{"formula": "cubic Cs₄CaNp₃O₁₂", "sg": "Im-3m", "xc": "r2SCAN+U", "magnetic moment [μB/formula unit]": 0.00}
{"formula": "orthorhombic Ni₃Ga₂Ge", "sg": "Pnma", "xc": "r²SCAN", "total spin moment [μB/formula unit]": 0.00}
{"formula": "tetragonal Cu₂GaAlTe₄", "sg": "I-4", "xc": "HSE06+D3", "net magnetic moment [μB per formula unit]": 0.00}
{"formula": "monoclinic Bi₂Cu₇S₇", "sg": "Cm", "xc": "r²SCAN", "total spin moment per formula unit [μB]": 0.00}
{"formula": "orthorhombic Ti₃SnO₈", "sg": "Cmmm", "xc": "r2SCANh", "total magnetic moment per formula unit [μB]": 0.00}
{"formula": "Mn2Bi", "sg": "P4/nmm", "xc": "AM05", "remark": "not the ground state", "total magnetization [μB per formula unit]": 5.31}
{"formula": "tetragonal Lu₃FeCo₂C₃", "sg": "P-4m2", "xc": "r²SCAN", "magnetic moment [μB/formula unit]": 0.00}
{"formula": "CuAl3O5", "sg": "P63/mmc", "xc": "r²SCAN", "magnetic moment [μB/formula unit]": 0.00}